First-principles data

| Crystal | Case | Method | Net magnetic moment [μB/atom] |
|---|---|---|---|
| FePt2Ni | (100) film, about 9 Å thick, with Co for the outermost Fe | HSE06 | 1.17 |